Calculations on wurtzite AlP (P63mc) with GFN1-xTB (tight binding) yield a conventional cell volume of 86.01 Å³, a number of formula units Z of 2 and a volume per atom of 21.50 Å³.
With PET-MAD-S 1.6 (machine-learned potential), we obtain for Hg2SSe (R-3m, no. 166) a unit-cell volume (hexagonal axes) of 270.4 Å³ and a number of formula units Z of 3.
Calculations on cadmium monoxide (Fm-3m, no. 225) with WC yield a unit cell volume of 102.4 Å³ and a number of formula units Z of 4.
Calculations on rock-salt scandium monosulphide (Fm-3m, no. 225) with DFT-LDA yield a unit cell volume (Z = 4) of 133.3 Å³ and a volume per atom of 16.66 Å³.
Calculations on RbNdIn2I6 (R3, no. 146) with r²SCAN+rVV10 yield a volume of the unit cell (hexagonal axes, 30 atoms) of 1406 Å³.
Calculations on HfSi3O8 (Immm, no. 71) with GGA-PBE yield a conventional cell volume (Z = 2) of 223.3 Å³.
With r²SCAN+rVV10, we obtain for tarbuttite (zinc hydroxide phosphate) a unit cell volume (18 atoms) of 190.8 Å³.
Calculations on orthorhombic zinc monoantimonide (Pbca, no. 61) with BEEF-vdW yield a volume of the conventional unit cell of 418.4 Å³ and a number of formula units Z of 8.
With GGA-PBEsol, we obtain for Zr2TiGe2 (P4/mbm, no. 127) a conventional cell volume (10 atoms) of 179.5 Å³.
With PET-MAD-S 1.6 (machine-learned potential), we obtain for TiSi2O6 (C2) a volume of the conventional unit cell of 260.2 Å³ and a number of formula units Z of 2.
Calculations on La2TiZnSb2O2 (P-4m2, no. 115) with r²SCAN yield a cell volume of 173.6 Å³ and a number of formula units Z of 1.
Calculations on Hf4ZnSi (I422, no. 97) with PET-OMAD-S (machine-learned potential) yield a unit cell volume of 222.5 Å³ and a number of formula units Z of 2.